First-principles data

compound; space group; theory; result
LuCoZn; Imma, no. 74; DFT-HSE06; cell volume V (Z = 4) 192.0 Å³
Ba2IrO4; I4/mmm, no. 139; rMS-RPBEl; "cell volume V (14 atoms) 219.7 Å³; volume per atom 15.69 Å³"
RaMn2OsO6; P1; DFT-r2SCAN; "cell volume V (Z = 1) 152.5 Å³; volume per atom 15.25 Å³"
CoSc2VN4; C2/m, no. 12; DFT-r2SCAN; "cell volume V 366.1 Å³; number of atoms in the cell 32"
CaPd2ZrSn2; R3m, no. 160; DFT-PBE; "cell volume V (hexagonal axes) 425.0 Å³; number of atoms in the cell 18"
Ge3Si7; Imm2; DFT-PBEsol; "cell volume V 415.5 Å³; number of formula units Z 2"
CaLaIr4Ga4; P4/mmm, no. 123; DFT-r2SCAN; "cell volume V (10 atoms) 185.0 Å³; volume per atom 18.50 Å³"
SrAu4As4; I4/m, no. 87; DFT-r2SCAN; cell volume V (Z = 2) 416.1 Å³
TaWMo2C4; P-6m2, no. 187; SevenNet-l3i5 (machine-learned potential); cell volume V (8 atoms) 99.81 Å³
TiMo3S8; P-6m2, no. 187; vdW-DF-cx; cell volume V (Z = 1) 213.3 Å³
B1 calcium sulfide; -; PET-OMAD-S (machine-learned potential); cell volume V (8 atoms) 178.7 Å³
YNi2B2C; I4/mmm; DFT-PBEsol; "cell volume V 126.7 Å³; number of formula units Z 2; volume per atom 10.56 Å³"